{"formula": "WCrNiIr", "sg": "Pmmm, orthorhombic", "xc": "r2SCAN meta-GGA", "magnetization M [μB/atom]": 0.25}
{"formula": "La6CuAu", "sg": "I4/mmm", "xc": "r2SCAN meta-GGA", "magnetization M [μB/atom]": 0.00}
{"formula": "Nb4CrN5", "sg": "I4/m, tetragonal", "xc": "r2SCAN meta-GGA", "magnetization M [μB/atom]": 0.27}
{"formula": "Ru4CoNi5", "sg": "P2/m, monoclinic", "xc": "HSEsol", "magnetization M [μB/atom]": 0.74}
{"formula": "Tl2CuI2F2", "sg": "P-1, triclinic", "xc": "r2SCAN+rVV10", "magnetization M [μB/atom]": 0.00}
{"formula": "CdFe3O4", "sg": "R-3m, rhombohedral", "xc": "HSE06 hybrid DFT", "magnetization M [μB/atom]": 0.00}
{"formula": "Pd2Fe3Co2", "sg": "Imm2, orthorhombic", "xc": "HSE06 hybrid DFT", "magnetization M [μB/atom]": 1.99}
{"formula": "HfZr2TiPt4", "sg": "Cm, monoclinic", "xc": "r2SCAN meta-GGA", "magnetization M [μB/atom]": 0.00}
{"formula": "KPt2AgAu2", "sg": "Cmmm, orthorhombic", "xc": "r2SCAN meta-GGA", "magnetization M [μB/atom]": 0.00}
{"formula": "SrGaOsO5", "sg": "C2/c, monoclinic", "xc": "r2SCAN meta-GGA", "magnetization M [μB/atom]": 0.00}
{"formula": "BaHgTe2", "sg": "Pca21, orthorhombic", "xc": "r2SCAN+rVV10", "magnetization M [μB/atom]": 0.00}
{"formula": "ZrS (zirconium monosulfide)", "sg": "P4/nmm, tetragonal", "xc": "r2SCAN meta-GGA", "magnetization M [μB/atom]": 0.00}
{"formula": "Ge2MoO7", "sg": "P1, triclinic", "xc": "r2SCAN meta-GGA", "magnetization M [μB/atom]": 0.00}
{"formula": "HfS2 (hafnium(IV) sulfide)", "sg": "R-3m, rhombohedral", "xc": "r2SCAN+rVV10", "magnetization M [μB/atom]": 0.00}
{"formula": "Cd2Co3O8", "sg": "P-1", "xc": "r2SCAN+U", "magnetization M [μB/atom]": 0.08}
{"formula": "Rb2AmCl5", "sg": "Pnma, orthorhombic", "xc": "r2SCAN+rVV10", "magnetization M [μB/atom]": 0.75}